First-principles data

Cs2NiCrS4 in Fddd | r2SCAN+rVV10 | electrons per atom (filled shells, Cs 5p) 6.0 | band centre from the valence band top (filled shells, Cs 5p) -8.71 eV | electrons per atom (filled shells, Ni 3d) 8.7 | band centre from the valence band top (filled shells, Ni 3d) -1.91 eV | electrons per atom (filled shells, Cr 3d) 5.1 | band centre from the valence band top (filled shells, Cr 3d) -3.23 eV
C16H17ClO6 in C2 | r2SCAN+rVV10 | electrons per atom (filled shells, C 2p) 2.7 | band centre from the valence band top (filled shells, C 2p) -4.38 eV | electrons per atom (filled shells, H 1s) 0.6 | band centre from the valence band top (filled shells, H 1s) -4.94 eV | electrons per atom (filled shells, O 2p) 4.5 | band centre from the valence band top (filled shells, O 2p) -3.37 eV
C₁₂H₉Cl₄NO₂ in P1̄, no. 2 | r2SCAN+rVV10 | electrons per atom (filled shells, N 2p) 3.5 | band centre from the valence band top (filled shells, N 2p) -5.43 eV | electrons per atom (filled shells, Cl 3p) 5.0 | band centre from the valence band top (filled shells, Cl 3p) -3.08 eV
Ba2MnSe2F2 in P-4m2 | r2SCAN | electrons per atom (filled shells, F 2p) 5.7 | band centre from the valence band top (filled shells, F 2p) -4.58 eV
MoMn₂Ni₉ intermetallic in P4/mmm, no. 123 | r2SCAN | electrons per atom (filled shells, Mo 4d) 5.4 | band centre from the Fermi level (filled shells, Mo 4d) -3.65 eV | electrons per atom (filled shells, Mn 3d) 5.7 | band centre from the Fermi level (filled shells, Mn 3d) -2.70 eV | electrons per atom (filled shells, Ni 3d) 8.8 | band centre from the Fermi level (filled shells, Ni 3d) -2.30 eV
calcium aluminum silicide CaAlSi in I4₁md, no. 109 | r2SCAN | electrons per atom (filled shells, Al 3p) 2.5 | band centre from the Fermi level (filled shells, Al 3p) -3.22 eV | electrons per atom (filled shells, Si 3p) 3.5 | band centre from the Fermi level (filled shells, Si 3p) -2.81 eV
CH₈BN in Pnma, no. 62 | r2SCAN+rVV10 | electrons per atom (filled shells, N 2p) 4.0 | band centre from the valence band top (filled shells, N 2p) -5.53 eV
calcium zinc germanide Ca₃Zn₂Ge₄ in C2/m, no. 12 | r2SCAN | electrons per atom (filled shells, Zn 3d) 10 | band centre from the Fermi level (filled shells, Zn 3d) -7.85 eV | electrons per atom (filled shells, Ge 4s) 1.6 | band centre from the Fermi level (filled shells, Ge 4s) -8.74 eV | electrons per atom (filled shells, Ge 4p) 3.7 | band centre from the Fermi level (filled shells, Ge 4p) -2.76 eV
lanthanum magnesium cobalt telluride La₂MgCoTe in P4/mmm, no. 123 | r2SCAN+rVV10 | electrons per atom (filled shells, La 5d) 2.5 | band centre from the Fermi level (filled shells, La 5d) -2.47 eV | electrons per atom (filled shells, La 4f) 0.3 | band centre from the Fermi level (filled shells, La 4f) -1.60 eV | electrons per atom (filled shells, Co 3d) 8.0 | band centre from the Fermi level (filled shells, Co 3d) -2.10 eV
Ba2IrPdGa6 in R-3m | r2SCAN | electrons per atom (filled shells, Ba 5p) 5.9 | band centre from the Fermi level (filled shells, Ba 5p) -13.97 eV | electrons per atom (filled shells, Ir 5d) 8.1 | band centre from the Fermi level (filled shells, Ir 5d) -3.14 eV | electrons per atom (filled shells, Pd 4d) 9.3 | band centre from the Fermi level (filled shells, Pd 4d) -3.65 eV
MgRuGa₂ intermetallic in P2₁/c, no. 14 | r2SCAN | electrons per atom (filled shells, Ru 4d) 7.7 | band centre from the Fermi level (filled shells, Ru 4d) -2.23 eV | electrons per atom (filled shells, Ga 4s) 1.1 | band centre from the Fermi level (filled shells, Ga 4s) -6.75 eV | electrons per atom (filled shells, Ga 4p) 2.3 | band centre from the Fermi level (filled shells, Ga 4p) -3.50 eV
Mg4Pd2PtAg in R-3m | r2SCAN | electrons per atom (filled shells, Pd 4d) 9.7 | band centre from the Fermi level (filled shells, Pd 4d) -3.10 eV | electrons per atom (filled shells, Pt 5d) 9.5 | band centre from the Fermi level (filled shells, Pt 5d) -3.26 eV | electrons per atom (filled shells, Ag 4d) 9.9 | band centre from the Fermi level (filled shells, Ag 4d) -5.57 eV
BaGdCuSe₂S in Cmcm, no. 63 | r2SCAN+rVV10 | electrons per atom (filled shells, Ba 5p) 6.0 | band centre from the valence band top (filled shells, Ba 5p) -12.88 eV | electrons per atom (filled shells, Gd 5d) 2.0 | electrons per atom (filled shells, Gd 4f) 7.1 | band centre from the valence band top (filled shells, Gd 4f) -4.73 eV | electrons per atom (filled shells, Cu 3d) 9.8
barium tantalum nitride Ba₂TaN₃ in Cmcm, no. 63 | r2SCAN | electrons per atom (filled shells, Ba 5p) 5.9 | band centre from the valence band top (filled shells, Ba 5p) -12.15 eV | electrons per atom (filled shells, Ta 5d) 3.1 | band centre from the valence band top (filled shells, Ta 5d) -2.77 eV | electrons per atom (filled shells, N 2p) 4.4 | band centre from the valence band top (filled shells, N 2p) -1.70 eV
Ni₄Zn₅Ga intermetallic in C2/m, no. 12 | r2SCAN | electrons per atom (filled shells, Ga 4p) 2.9 | band centre from the Fermi level (filled shells, Ga 4p) -3.99 eV
Hg₃Sb₂Br₂ in P1̄, no. 2 | r2SCAN+rVV10 | electrons per atom (filled shells, Br 4p) 5.6 | band centre from the valence band top (filled shells, Br 4p) -3.30 eV